At the HSE level, SrSmInBr6 (P-31c) (remark: 4f levels left out) shows a theoretical band gap of 3.68 eV.

At the r²SCAN level, V2MnB2 (Immm) shows a field gradient Vzz (V) of -1.21 ×10²¹ V/m², a field gradient's asymmetry (V) of 0.87, a quadrupole coupling size (V) of 1.52 MHz, a highest NQR line (V) of 0.299 MHz, a field gradient Vzz (Mn) of -1.39 ×10²¹ V/m² and a field gradient's asymmetry (Mn) of 0.35.

At the HSE level, VW3Se5Te3 (P3m1) (remark: doubtful: it includes the strain energy of another functional's geometry) shows an energy of formation of -0.27 eV/atom.

At the GGA-PBEsol level, Rh3Si2 (C2/m) shows a volume of 13.7 Å³/atom.

At the r²SCAN level, La2Ni4GeAs3 (P-4m2) shows a states at the Fermi level of 0.53 per eV per atom.

At the r2SCAN+rVV10 level, MnS2 (P-3m1) (at 600 K) shows a median speed (heat carriers along the worst direction) of 0.92 km/s and a median lifetime (heat carriers along the worst direction) of 9.3 ps.

According to r2SCAN+rVV10, a (0 1 0)-oriented surface of C6H10Cu2N20 (P2_1/c) (H-terminated, with NH2 beneath, from the bulk band edges) has a surface electron affinity of 4.50 eV.

At the r²SCAN level, Ca3PdSi3 (C2/m) shows an energy of formation of -0.69 eV/atom.

At the SevenNet-0 (machine-learned potential) level, Co2Ni3Ag (P4/mmm) (+0.75% biaxial strain in the (001) plane) shows an energy relative to the unstrained cell of 0.657 meV/atom and a mean in-plane stress, positive in tension of 1.130 GPa.

At the GW (G₀W₀@PBE) level, Pb4SeS3 (Pm-3m) shows a theoretical band gap of 0.52 eV.

According to r2SCAN+rVV10, GaCl2F (Pnna) has a hole mass (along a) of 1.4 m_e and a hole mass (along b) of 3.0 m_e.

At the r2SCAN+rVV10 with HSE06 band edges level, cubic Na(110) on an orthorhombic GdGaO3(100) substrate (remark: this method failed a lab check: a barrier's change between two metals on one substrate; 4f levels left out) shows an electron barrier of 1.69 eV and a hole barrier of 4.13 eV.

At the r²SCAN level, Ca2TiIr3 (P6_3/mmc) shows a reflectance (450 nm) of 50 %, a reflectance (550 nm) of 55 %, a reflectance (633 nm) of 58 % and a reflectance (650 nm) of 57 %.

At the r²SCAN level, SrTi2Ir2 (I4/mmm) shows a volume of 20.2 Å³/atom.

At the LDA level, Te5Se3O18 (R3) (remark: doubtful: it includes the strain energy of another functional's geometry) shows an energy of mixing from Te4O9 and Se4O9 in the R-3 structure of -31.70 meV/atom.

At the r2SCAN with HSE06 band edges level, V_O in CaSc2TiO6 (R3) (9b lattice site, (x, y, z) = (0.08, 0.71, 0.28), growth limit where this defect forms most easily) (remark: further charges may be stable) shows a formation energy with Fermi level at valence band top (charge +2) of -6.31 eV, a formation energy with Fermi level at valence band top (charge +1) of -2.82 eV and a formation energy with Fermi level at valence band top (charge 0) of 1.28 eV.

According to r2SCAN shifted to the HSE06 gap, Sr3CoN3 (P6_3/m) has a refractive index at 589 nm (across c) of 3.02 and a refractive index at 589 nm (along c) of 2.51.

According to r²SCAN, Ti8Al4CN3 (P-3m1) has a mean interband ε2 from 800 to 2500 nm of 27.

At the r2SCAN with HSE06 band edges level, Sm_Lu in scheelite-type lutetium orthovanadate (in the growth limit that most favours this defect) (remark: further charges may be stable) shows a formation energy with Fermi level in mid gap of 0.34 eV.

According to GGA-PBEsol, Zr2PtNi3In2 (P-4m2) has a lowest optical phonon at the zone centre (negative if imaginary) of 55.75 cm⁻¹.

According to r²SCAN, Zn2InTaN4 (Pmn21) has an electronic permittivity of 6.15, an ionic permittivity of 5.76, a refractive index of 2.48, a birefringence of 0.098, a reflectance below the gap of 0.181 and an electronic polarisability of 16.0 Å³ per formula unit.

At the r²SCAN level, the 119Sn Mössbauer spectrum of Sr2Ag3Sn2 (C2/m) shows an isomer shift against CaSnO3 or SnO2 (Sn) of 2.04 mm/s, a quadrupole splitting (Sn) of 1.66 mm/s, a field gradient Vzz (Sn) of 17.4 ×10²¹ V/m² and a field gradient's asymmetry (Sn) of 0.97.

At the HSE level, Rb2BeMnS4 (Fddd) shows a theoretical least direct gap of 1.47 eV.

At the r²SCAN level, Sr4Mg6F19 (I23) shows a mean phonon frequency of 261 cm-1, a Debye temperature of the mean phonon frequency of 501 K, a widest phonon gap of 10 cm-1, a zero point energy of 48.6 meV/atom and an isochoric specific heat at 298 K of 0.724 J/(g K).

According to r2SCAN+rVV10 shifted to the HSE06 gap, Li2Sr3Mg2Bi4 (P-3m1) has a refractive index at long wavelengths of 3.22, an electronic permittivity of 10.4, a refractive index at 589 nm of 4.29, a birefringence at long wavelengths of 0.141, a birefringence at 589 nm of 0.204 and an onset of direct absorption at 1 per μm of 1.22 eV.

At the r²SCAN level, Ca3Ag8 (C2/m) shows a permittivity at 633 nm (ε1) of -12 and a permittivity at 633 nm (ε2) of 8.8.

According to r²SCAN, Mg2CdSe2Te (Cm) has a lattice constant a of 7.525 Å, a lattice constant b of 13.13 Å and a lattice constant c of 7.085 Å.

According to r2SCAN+rVV10, LiAu2Br5 (P1) has an energy of formation of -0.48 eV/atom.

At the r²SCAN level, BaSb2B4O12 (C2/c) shows a shear modulus of 48.7 GPa, a Young's modulus of 123 GPa, a Poisson ratio of 0.26, a density of 4.56 g/cm³, a hydrostatic bulk modulus of 79.3 GPa and a universal anisotropy index of 2.2.

According to HSE, interstitial Al in MgO (Fm-3m) (remark: further charges may be stable) has a transition level above valence band (+3/+2) of 4.41 eV, a transition level below conduction band (+3/+2) of 2.13 eV, a transition level above valence band (+2/+1) of 4.62 eV, a transition level below conduction band (+2/+1) of 1.93 eV, a transition level above valence band (+1/0) of 6.49 eV and a transition level below conduction band (+1/0) of 0.05 eV.

According to r²SCAN, CaYRh2As2 (P-3m1) has a plasma frequency of 5.22 eV, a rms Fermi velocity of 5.06 ×10⁵ m/s, a resistivity times mean free path of 10.7 ×10⁻¹⁶ Ω m², a lowest plasma frequency of 2.55 eV, a highest plasma frequency of 6.13 eV and a resistivity times mean free path along best axis of 8.10 ×10⁻¹⁶ Ω m².

At the r²SCAN level, MgCoCu (Imma) shows a shear modulus of 45 GPa.